Computed values

- AgAsO<sub>3</sub> in C2/m: r²SCAN + spin-orbit coupling (remark: The undoped crystal's own electrons and holes change the coefficient by 10 μV/K or more up to 10¹⁹ per cm³ at 900 K, and the second set's often at heavier doping and lower temperature too. Those values, of which some even have their sign reversed, hang on the gap, and on giving electrons and holes the same relaxation time. r2SCAN usually makes a gap too narrow. HSE06 gives these bands a gap of 1.97 eV) 600 K conductivity-to-relaxation-time ratio (undoped) 0.0023 ×10¹⁸ per Ω m s, 900 K conductivity-to-relaxation-time ratio (undoped) 0.061 ×10¹⁸ per Ω m s
- Nb2Ru3Si2 in R3m: HSE06 + spin-orbit coupling 600 K conductivity-to-relaxation-time ratio (undoped) 0.015 ×10¹⁸ per Ω m s, 900 K conductivity-to-relaxation-time ratio (undoped) 0.25 ×10¹⁸ per Ω m s
- Ta<sub>2</sub>Rh<sub>2</sub>GaSb in I-42d: HSE06 + spin-orbit coupling intrinsic a-axis conductivity per unit relaxation time (σ<sub>a</sub>/τ) at T = 600 K 3.2e-05 ×10¹⁸ per Ω m s, intrinsic a-axis conductivity per unit relaxation time (σ<sub>a</sub>/τ) at T = 900 K 0.0045 ×10¹⁸ per Ω m s, relaxation-time-normalized electrical conductivity of the undoped crystal parallel to the c axis at 600 K 1.8e-05 ×10¹⁸ per Ω m s, relaxation-time-normalized electrical conductivity of the undoped crystal parallel to the c axis at 900 K 0.0026 ×10¹⁸ per Ω m s
- Cu<sub>2</sub>CdSnSe<sub>2</sub>S<sub>2</sub> in C2: HSE06 + spin-orbit coupling 600 K conductivity-to-relaxation-time ratio (undoped) 0.0012 ×10¹⁸ per Ω m s
- Cd4Te2SeS in I-42m: HSE06 + spin-orbit coupling intrinsic a-axis conductivity per unit relaxation time (σ<sub>a</sub>/τ) at T = 600 K 3.3e-05 ×10¹⁸ per Ω m s, intrinsic a-axis conductivity per unit relaxation time (σ<sub>a</sub>/τ) at T = 900 K 0.0028 ×10¹⁸ per Ω m s, relaxation-time-normalized electrical conductivity of the undoped crystal parallel to the c axis at 600 K 3.2e-05 ×10¹⁸ per Ω m s, relaxation-time-normalized electrical conductivity of the undoped crystal parallel to the c axis at 900 K 0.0028 ×10¹⁸ per Ω m s
- Sn<sub>4</sub>GeTe<sub>5</sub> in I4: r²SCAN + spin-orbit coupling (remark: The undoped crystal's own electrons and holes change the coefficient by 10 μV/K or more up to 10¹⁹ per cm³ at 600 K and up to 10²⁰ at 900 K, and the second set's often at heavier doping and lower temperature too. Those values hang on the gap, and on giving electrons and holes the same relaxation time. r2SCAN usually makes a gap too narrow. HSE06 gives these bands a gap of 0.35 eV) intrinsic a-axis conductivity per unit relaxation time (σ<sub>a</sub>/τ) at room temperature 0.037 ×10¹⁸ per Ω m s, intrinsic a-axis conductivity per unit relaxation time (σ<sub>a</sub>/τ) at T = 600 K 1.2 ×10¹⁸ per Ω m s, intrinsic a-axis conductivity per unit relaxation time (σ<sub>a</sub>/τ) at T = 900 K 5.5 ×10¹⁸ per Ω m s, relaxation-time-normalized electrical conductivity of the undoped crystal parallel to the c axis at room temperature 0.015 ×10¹⁸ per Ω m s, relaxation-time-normalized electrical conductivity of the undoped crystal parallel to the c axis at 600 K 0.43 ×10¹⁸ per Ω m s, relaxation-time-normalized electrical conductivity of the undoped crystal parallel to the c axis at 900 K 2.0 ×10¹⁸ per Ω m s
- Ta<sub>2</sub>FePtSn<sub>2</sub> in I-42d: r²SCAN + spin-orbit coupling (remark: The undoped crystal's own electrons and holes change the coefficient by 10 μV/K or more up to 10¹⁹ per cm³ at 900 K, and the second set's often at heavier doping and lower temperature too. Those values hang on the gap, and on giving electrons and holes the same relaxation time. HSE06 gives these bands a gap of 1.33 eV) 600 K conductivity-to-relaxation-time ratio (undoped) 0.0015 ×10¹⁸ per Ω m s, 900 K conductivity-to-relaxation-time ratio (undoped) 0.050 ×10¹⁸ per Ω m s
- rhombohedral perovskite CsGeBr<sub>3</sub>: r²SCAN + spin-orbit coupling 600 K conductivity-to-relaxation-time ratio (undoped) 2.3e-05 ×10¹⁸ per Ω m s, 900 K conductivity-to-relaxation-time ratio (undoped) 0.0022 ×10¹⁸ per Ω m s
- Sr<sub>3</sub>Ca<sub>3</sub>As<sub>4</sub>P<sub>2</sub> in P-62m: r²SCAN + spin-orbit coupling (remark: The undoped crystal's own electrons and holes change the coefficient by 10 μV/K or more up to 10¹⁹ per cm³ at 600 K and up to 10²⁰ at 900 K, and the second set's often at heavier doping and lower temperature too. Those values, of which some even have their sign reversed, hang on the gap, and on giving electrons and holes the same relaxation time. r2SCAN usually makes a gap too narrow. HSE06 gives these bands a gap of 0.65 eV) 300 K conductivity-to-relaxation-time ratio (undoped) 0.0022 ×10¹⁸ per Ω m s, 600 K conductivity-to-relaxation-time ratio (undoped) 0.19 ×10¹⁸ per Ω m s, 900 K conductivity-to-relaxation-time ratio (undoped) 1.1 ×10¹⁸ per Ω m s
- BaAg<sub>2</sub>Hg<sub>2</sub>O<sub>4</sub> in P4/nbm: r²SCAN + spin-orbit coupling 900 K conductivity-to-relaxation-time ratio (undoped) 0.0011 ×10¹⁸ per Ω m s
- Sb<sub>2</sub>TeSe<sub>2</sub> in R-3m: r²SCAN + spin-orbit coupling (remark: The undoped crystal's own electrons and holes change the coefficient by 10 μV/K or more up to 10¹⁹ per cm³ at 600 K and up to 10²⁰ at 900 K, and the second set's often at heavier doping and lower temperature too. Those values, of which some even have their sign reversed, hang on the gap, and on giving electrons and holes the same relaxation time. r2SCAN usually makes a gap too narrow. HSE06 gives these bands a gap of 0.50 eV) intrinsic a-axis conductivity per unit relaxation time (σ<sub>a</sub>/τ) at room temperature 0.0015 ×10¹⁸ per Ω m s, intrinsic a-axis conductivity per unit relaxation time (σ<sub>a</sub>/τ) at T = 900 K 1.5 ×10¹⁸ per Ω m s, relaxation-time-normalized electrical conductivity of the undoped crystal parallel to the c axis at 900 K 0.64 ×10¹⁸ per Ω m s
- Sr<sub>3</sub>Al<sub>2</sub>Ge<sub>4</sub> in C2/m: r²SCAN + spin-orbit coupling (remark: The undoped crystal's own electrons and holes change the coefficient by 10 μV/K or more up to 10¹⁹ per cm³ at 300 K, up to 10²⁰ at 600 K and up to 10²⁰ at 900 K, and the second set's often at heavier doping and lower temperature too. Those values, of which some even have their sign reversed, hang on the overlap, and on giving electrons and holes the same relaxation time. r2SCAN can close a real gap. HSE06 gives these bands no gap) 300 K conductivity-to-relaxation-time ratio (undoped) 4.4 ×10¹⁸ per Ω m s, 600 K conductivity-to-relaxation-time ratio (undoped) 6.7 ×10¹⁸ per Ω m s, 900 K conductivity-to-relaxation-time ratio (undoped) 10 ×10¹⁸ per Ω m s